DFT (r2SCAN) predicts that monoclinic Y2Nb3Si4 (space group P2_1/c) has a mean interband ε2 from 800 to 2500 nm of 30. DFT (r2SCAN) predicts that Mg3Ag (space group Pmmn) has a mean interband ε2 from 800 to 2500 nm of 26. DFT (r2SCAN) predicts that orthorhombic LiAu2 (space group Cmcm) has a mean interband ε2 from 800 to 2500 nm of 34. DFT (r2SCAN) predicts that orthorhombic ZrZnGaAl (space group Pmmm) has a mean interband ε2 from 800 to 2500 nm of 11. r2SCAN+rVV10 gives monoclinic La4Bi2SbTe (space group P2/m) a mean interband ε2 from 800 to 2500 nm of 1.9. DFT (r2SCAN) predicts that tetragonal LaAu2AlSi (space group P4/nmm) has a mean interband ε2 from 800 to 2500 nm of 23. DFT (r2SCAN) gives orthorhombic UB2C a mean interband ε2 from 800 to 2500 nm of 30. DFT (r2SCAN) predicts that tetragonal ZrCuSi (space group P4/nmm) has a mean interband ε2 from 800 to 2500 nm of 18. DFT (r2SCAN) gives cubic YMg2Zn (space group F-43m) a mean interband ε2 from 800 to 2500 nm of 19. DFT (r2SCAN) gives orthorhombic Y3SiS2 (space group Immm) a mean interband ε2 from 800 to 2500 nm of 4.2. DFT (r2SCAN) predicts that orthorhombic LaRh3Si2 (space group Imma) has a mean interband ε2 from 800 to 2500 nm of 32. DFT (r2SCAN) gives tetragonal Mn4Ni2GeSi (space group P-4m2) a mean interband ε2 from 800 to 2500 nm of 30. DFT (r2SCAN) predicts that orthorhombic Y3Ru2Ga9 (space group Immm) has a mean interband ε2 from 800 to 2500 nm of 32. DFT (r2SCAN) gives tetragonal Zr3Au4 (space group I4/mmm) a mean interband ε2 from 800 to 2500 nm of 21. DFT (r2SCAN) gives Au6ZnIn (space group Fmmm) a mean interband ε2 from 800 to 2500 nm of 28. DFT (r2SCAN) predicts that tetragonal CaNiCN (space group P4/nmm) has a mean interband ε2 from 800 to 2500 nm of 17.